| compound | space group | functional | remark | result |
|---|---|---|---|---|
| Na3LiC4N4 | Pm | PET-OMat-S+D3(BJ) (machine-learned potential) | doubtful: it relaxed to a cell whose proportions differ from the given one's by over 8% | cell volume 255.3 Å³; number of formula units Z 1 |
| silver cadmium protactinium oxide (AgCd$_2$PaO$_6$) | C2/m, No. 12 | r2SCAN | - | conventional cell volume (Z = 2) 294.6 Å³; volume per atom 14.73 Å³ |